Computed values

LiRuAlH₆ in No. 146 by HSE → volume of the conventional unit cell (hexagonal axes) 250.3 Å³, number of formula units Z 3
Ca₃ZnO₄ in No. 44 by rigid-ion Morse (force field) (remark: doubtful: it relaxed to a cell whose proportions differ from the given one's by over 8%) → unit cell volume 245.5 Å³, number of atoms in the cell 16, volume per atom 15.34 Å³
CuCd₂GaTe₄ in No. 121 by r²SCAN → volume of the unit cell 498.0 Å³, number of formula units Z 2, volume per atom 31.12 Å³
Cd₃Zn₂S₃Se₂ in No. 160 by r²SCAN → volume of the conventional unit cell (hexagonal axes) 728.8 Å³, number of formula units Z 3
Rb3AuCl2 in I4/mmm by GGA-PBEsol → unit cell volume (12 atoms) 442.0 Å³
Hf5Sn3 in P63/mcm by r²SCAN → unit-cell volume (16 atoms) 349.1 Å³, volume per atom 21.82 Å³
AgMnRuBr₆ in No. 149 by r2SCAN+U+rVV10 → volume of the unit cell (Z = 1) 232.9 Å³, volume per atom 25.88 Å³
SnGe in No. 194 by GFN1-xTB (tight binding) (remark: doubtful: it relaxed to a cell whose proportions differ from the given one's by over 8%) → cell volume 85.56 Å³, number of formula units Z 2, volume per atom 21.39 Å³
scheelite SrWO₄ by GGA-PBEsol → unit cell volume 347.7 Å³, number of formula units Z 4
Ba₄RhAsBrCl in No. 10 by r2SCAN+D3(BJ) → unit cell volume 281.9 Å³, number of formula units Z 1
GaSbSe3 in Cmc21 by r2SCAN+rVV10 → volume of the conventional unit cell 549.6 Å³, number of formula units Z 4, volume per atom 27.48 Å³
In₃Al₂P₂As₃ in No. 44 by GGA-PBEsol → unit-cell volume 496.5 Å³, number of formula units Z 2
SrPdP in No. 109 by r²SCAN → unit cell volume 260.2 Å³, number of formula units Z 4
Cs₃CoO₂ in No. 62 by r2SCAN+rVV10 → unit cell volume 654.2 Å³, number of atoms in the cell 24
Bi2GaSbTe6 in Pm by rVV10 → cell volume V 338.9 Å³, number of atoms in the cell 10
TiNb7N8 in P2/m by GGA-PBEsol → unit cell volume (Z = 1) 165.0 Å³
W2MoSi6 in C222 by SevenNet-l3i5 (machine-learned potential) → unit cell volume 245.0 Å³, number of formula units Z 2, volume per atom 13.61 Å³
NbAg2 in P6/mmm by HSE → unit cell volume 51.53 Å³, number of atoms in the cell 3
KPdCl₂F in No. 123 by r²SCAN → unit-cell volume (5 atoms) 104.6 Å³, volume per atom 20.92 Å³
V₂RhS₄Se₂ in No. 156 by rev-vdW-DF2 → unit-cell volume (9 atoms) 165.7 Å³, volume per atom 18.42 Å³
Na₂MgGeO₄ in No. 7 by r2SCANh → volume of the unit cell 211.8 Å³, number of formula units Z 2, volume per atom 13.24 Å³
HfCoGa in No. 189 by GGA-PBEsol → unit cell volume (9 atoms) 133.7 Å³
PtAgCuAl in No. 47 by AM05 → conventional cell volume (4 atoms) 56.54 Å³
Co₃AuIn₅Sn₃ in No. 8 by r²SCAN → cell volume 488.7 Å³, number of atoms in the cell 24, volume per atom 20.36 Å³
Ti₂ZrTaSi₄ in No. 6 by GGA-PBE → unit cell volume (Z = 1) 125.4 Å³
TiPt₃Si₃Ge in No. 6 by GGA-PBE → unit cell volume 127.7 Å³, number of formula units Z 1
Rb₃GdF₆ in No. 5 by r²SCAN → volume of the conventional unit cell 428.2 Å³, number of atoms in the cell 20
AuGeS in No. 29 by r²SCAN → unit cell volume (Z = 4) 236.5 Å³
Co₂Pt₂Ni₃ in No. 160 by GGA-PBEsol → unit cell volume (hexagonal axes, Z = 3) 253.5 Å³
rock-salt LaN by AM05 → cell volume 144.9 Å³, number of formula units Z 4
Zr₂TiSnO₈ in No. 21 by HSE → volume of the conventional unit cell (Z = 2) 321.2 Å³, volume per atom 13.38 Å³
V₄CoAg in No. 123 by r2SCAN+rVV10 → unit cell volume (Z = 1) 79.29 Å³